{"formula": "ordered GaAs0.875P0.125", "sg": "F-43m", "xc": "r2SCAN meta-GGA", "E_hull [meV per atom]": 3, "cohesive energy (E_coh) [eV/atom]": 3.35, "crystallographic density Dx [g/cm3]": 5.15}